Computed values

| Compound | Space group | Theory | Remark | Result |
|---|---|---|---|---|
| cubic La2Te2O7 | Fd-3m | r²SCAN+rVV10 | - | total magnetic moment 0.00 μB/formula unit |
| orthorhombic Th2Au3Ga | Pmm2 | DFT-r2SCAN | - | total spin moment 0.5 μB per formula unit |
| trigonal BN | P3_112 | r²SCAN+D4 | - | total spin moment per formula unit 0.00 μB |
| laitakarite (Bi4Se3) | R-3m | r²SCAN+rVV10 | - | magnetic moment per formula unit 0.00 μB |
| orthorhombic Lu4Ni13C4 | Cmmm | DFT-PBE | - | total magnetic moment 0.00 μB per formula unit |
| orthorhombic ZrTa3N6 | Pmc2_1 | DFT-r2SCAN | - | total magnetic moment per formula unit 0.00 μB |
| cubic AlGe | F-43m | DFT-r2SCAN | - | net magnetisation 0.00 μB per formula unit |
| BaPtTe | F-43m | DFT-PBE | - | total spin moment per formula unit 0.00 μB |
| cubic Ni5VO8 | F-43m | r²SCAN+U | - | total spin moment 5.00 μB/formula unit |
| trigonal Nd4O5Se | P-3m1 | r²SCAN+rVV10 | 4f moments left out | net magnetic moment 0.00 μB/formula unit |
| orthorhombic GaTeBr | Pnnm | r²SCAN+rVV10 | - | net magnetic moment 0.00 μB/formula unit |
| tetragonal Al2BiSb | I-42d | HSE06+D3 | - | M_tot per f.u. 0.00 Bohr magnetons |